Ti3N (space group No. 167) was studied in MACE-MPA-0 (machine-learned potential), where its cell volume V (hexagonal axes) equals 331.7 Å³ and its number of formula units Z equals 6. MgZnF4 (space group No. 141) was studied in PBE, where its unit cell volume equals 255.4 Å³ and its number of formula units Z equals 4. Nb5MoC3N3 (space group No. 156) was studied in PBE, where its unit cell volume (Z = 1) equals 130.3 Å³. Within r2SCAN, TaVCu (space group No. 65) is found to have a unit cell volume (Z = 4) of 172.6 Å³.